First-principles data

| formula | space group | method | result |
|---|---|---|---|
| TaV4 | R-3m | PET-MAD-S 1.6 (machine-learned potential) | unit cell volume (hexagonal axes, Z = 3) 218.3 Å³ |
| Cs2Rb2IrO4 | C2/m | DFT-r2SCAN | unit cell volume (18 atoms) 419.0 Å³ |
| PbP | C2/m | rVV10 | unit cell volume (24 atoms) 669.4 Å³; volume per atom 27.89 Å³ |
| ZnLiCsO2 | I-4m2 | DFT-PBEsol | unit cell volume 147.8 Å³; number of formula units Z 2 |
| PtRu2 | Immm | DFT-HSE06 | unit cell volume (Z = 2) 83.11 Å³ |
| gamma-Nb4N3 | I4/mmm | SevenNet-0 (machine-learned potential) | unit cell volume (14 atoms) 170.9 Å³ |
| BiScSr2O6 | I4/m | DFT-PBEsol | unit cell volume 273.3 Å³; number of atoms in the cell 20 |
| Mo2NiB2 | P4/mbm | DFT-r2SCAN | unit cell volume 102.7 Å³; number of formula units Z 2; volume per atom 10.27 Å³ |
| Sc2GeSiO7 | Cm | MACE-MPA-0 (machine-learned potential) | unit cell volume (Z = 2) 271.6 Å³ |
| In2YNaBr6 | R3 | r2SCAN+rVV10 | unit cell volume (hexagonal axes) 995.4 Å³; number of formula units Z 3; volume per atom 33.18 Å³ |
| CdCuO2 | P-4m2 | PET-OMat-S (machine-learned potential) | unit cell volume 49.59 Å³; number of formula units Z 1; volume per atom 12.40 Å³ |
| CuLi5SbAs | Pmma | r2SCAN+rVV10 | unit cell volume 269.9 Å³; number of formula units Z 2 |
| AgCuTi4Zr6 | I4/mmm | DFT-r2SCAN | unit cell volume 475.1 Å³; number of atoms in the cell 24; volume per atom 19.80 Å³ |
| Ta10Ge7 | P-31m | PET-MAD-S 1.6 (machine-learned potential) | unit cell volume 280.8 Å³; number of formula units Z 1; volume per atom 16.52 Å³ |
| BeLiPO4 | Pc | r2SCAN0 | unit cell volume (14 atoms) 134.7 Å³ |
| PtNi | Pmmn | DFT-r2SCAN | unit cell volume 52.91 Å³; number of atoms in the cell 4; volume per atom 13.23 Å³ |